Calculated properties

r²SCAN predicts that LaSi3N5 (P212121) has an average linear TEC at T = 100 K of 1.9 ppm/°C, an average linear TEC at T = 200 K of 3.1 ppm/°C, an average linear TEC at T = 300 K of 4.1 ppm/°C, an average linear TEC at T = 400 K of 4.7 ppm/°C, an average linear TEC at T = 500 K of 5.2 ppm/°C and an average linear TEC at T = 700 K of 5.7 ppm/°C. r²SCAN predicts that HfNi4P2 (P42/mnm) has an average linear TEC at T = 100 K of 6.1 ppm/°C, an average linear TEC at T = 200 K of 9.5 ppm/°C, an average linear TEC at T = 300 K of 10.7 ppm/°C, an average linear TEC at T = 400 K of 11.2 ppm/°C, an average linear TEC at T = 500 K of 11.5 ppm/°C and an average linear TEC at T = 700 K of 11.8 ppm/°C. r²SCAN predicts that α-GaAsO4 has an average linear TEC at T = 1000 K of 11.1 ppm/°C. r²SCAN predicts that ZrCuSi (Pnma) has an average linear TEC at T = 100 K of 5.3 ppm/°C, an average linear TEC at T = 200 K of 8.4 ppm/°C, an average linear TEC at T = 300 K of 9.4 ppm/°C, an average linear TEC at T = 400 K of 9.8 ppm/°C, an average linear TEC at T = 500 K of 10.1 ppm/°C and an average linear TEC at T = 700 K of 10.3 ppm/°C. r²SCAN predicts that CdP2 (Pna21) has an average linear TEC at T = 100 K of 2.8 ppm/°C, an average linear TEC at T = 200 K of 5.6 ppm/°C, an average linear TEC at T = 300 K of 6.7 ppm/°C, an average linear TEC at T = 400 K of 7.2 ppm/°C, an average linear TEC at T = 500 K of 7.5 ppm/°C and an average linear TEC at T = 700 K of 7.7 ppm/°C. r²SCAN predicts that CoRu (Pmma) has an average linear TEC at T = 100 K of 6.0 ppm/°C, an average linear TEC at T = 200 K of 9.3 ppm/°C, an average linear TEC at T = 300 K of 10.3 ppm/°C, an average linear TEC at T = 400 K of 10.7 ppm/°C, an average linear TEC at T = 500 K of 10.9 ppm/°C and an average linear TEC at T = 700 K of 11.1 ppm/°C. r²SCAN predicts that Sr3YRhO6 (R-3c) has an average linear TEC at T = 1000 K of 12.8 ppm/°C. r²SCAN gives arsenopyrite-type RuSbS an average linear TEC at T = 1000 K of 7.6 ppm/°C and an average linear TEC at T = 1300 K of 7.6 ppm/°C.